Calculated properties

Calculations on NaZn4AsP2 [R-3m] with HSE06 yield a calculated band gap of 1.08 eV. With HSE06, we obtain for CaO₈P₂Pt [P3̄] a calculated band gap of 4.30 eV. Calculations on CuMnNaSe₃ [P2₁/m] with r2SCAN yield a calculated band gap of 0.00 eV. Calculations on Ti3PtS8 [R-3m] with HSE06+D3(BJ) yield a calculated band gap of 0.78 eV. Calculations on BiCsInK [R3m] (at 2 GPa) with HSE12s yield a calculated band gap of 0.71 eV. Calculations on ScSnSbTe4 [R3m] (+2% uniaxial strain along [0001]) with HSEsol yield a calculated band gap of 0.69 eV. Calculations on Mo₂Nb₃W₃ [Cmm2] with LDA yield a calculated band gap of 0.00 eV. With HSE06, we obtain for CsH₄RbSr [Cmcm] (on the lattice of CsRbCaH4) a calculated band gap of 3.78 eV. With PBEsol, we obtain for Cl₃Cs₂Tl [Immm] a calculated band gap of 3.87 eV. Calculations on S₃SnTh [P2₁/m] with r2SCAN yield a calculated band gap of 1.28 eV. With HSE06, we obtain for O₁₂P₃RbTh₂ [C2/c] a calculated band gap of 6.97 eV. With HSE06, we obtain for tetragonal TlSe [I4/mcm] a calculated band gap of 0.88 eV. Experimentally, it has a band gap of 0.75 eV (tetragonal). Calculations on ThH2Po [Pmmn] with HSE06 yield a calculated band gap of 0.85 eV. Calculations on ordered SnS₀.₈Te₀.₂ [R3̄m] (on the lattice of Pb5S4Te) with HISS yield a calculated band gap of 0.22 eV. With HSE06, we obtain for BrCl₅Ru [C2/c] a calculated band gap of 1.91 eV. With rev-vdW-DF2, we obtain for In6LuScO2 [Fm-3m] (on the lattice of Y6LuScO2) a calculated band gap of 0.00 eV.